With DFT-r2SCAN, we obtain for In2MgTe2Se2 (C2) a NLO coefficient d_powder of 41.6 pm/V, a largest second-harmonic generation d coefficient for all-parallel polarisations of 65.9 pm/V and a Miller's delta of 0.214 pm/V.
With DFT-r2SCAN, we obtain for Ge2SeS (Pmc2_1) a NLO coefficient d_powder of 21.3 pm/V, a largest second-harmonic generation d coefficient for all-parallel polarisations of 52.3 pm/V and a Miller's delta of 0.017 pm/V.
With DFT-r2SCAN, we obtain for Sn4Sr4O11 (P1) a NLO coefficient d_powder of 45.9 pm/V, a largest second-harmonic generation d coefficient for all-parallel polarisations of 89.8 pm/V and a Miller's delta of 0.686 pm/V.
Calculations on Cd3MgO4 (P-43m) with DFT-r2SCAN yield a NLO coefficient d_powder of 26.7 pm/V, a largest second-harmonic generation d coefficient for all-parallel polarisations of 36.4 pm/V, a RI of 2.203 and a Miller's delta of 0.467 pm/V.
With DFT-r2SCAN, we obtain for Ge2SeS3 (Cm) a NLO coefficient d_powder of 2.17 pm/V, a largest second-harmonic generation d coefficient for all-parallel polarisations of 3.32 pm/V and a Miller's delta of 0.041 pm/V.
With DFT-r2SCAN, we obtain for CdLi2SiS4 (Pmn2_1) a NLO coefficient d_powder of 3.76 pm/V, a largest second-harmonic generation d coefficient for all-parallel polarisations of 7.11 pm/V and a Miller's delta of 0.100 pm/V.
Calculations on PbLi2GeS4 (I-42m) with DFT-r2SCAN yield a NLO coefficient d_powder of 14.9 pm/V, a largest second-harmonic generation d coefficient for all-parallel polarisations of 20.4 pm/V and a Miller's delta of 0.081 pm/V.
Calculations on Hg2MgS3 (Imm2) with DFT-r2SCAN yield a NLO coefficient d_powder of 29.7 pm/V, a largest second-harmonic generation d coefficient for all-parallel polarisations of 40.8 pm/V and a Miller's delta of 0.176 pm/V.
With DFT-r2SCAN, we obtain for SmBS3 (Pna21) a NLO coefficient d_powder of 13.6 pm/V, a largest second-harmonic generation d coefficient for all-parallel polarisations of 20.4 pm/V and a Miller's delta of 0.096 pm/V.
Calculations on SnZrSi2O7 (C2) with DFT-r2SCAN yield a NLO coefficient d_powder of 3.34 pm/V, a largest second-harmonic generation d coefficient for all-parallel polarisations of 6.56 pm/V and a Miller's delta of 0.136 pm/V.
Calculations on CaB5O7F3 (Cmc2_1) with DFT-r2SCAN yield a NLO coefficient d_powder of 0.77 pm/V, a largest second-harmonic generation d coefficient for all-parallel polarisations of 1.15 pm/V and a Miller's delta of 0.307 pm/V.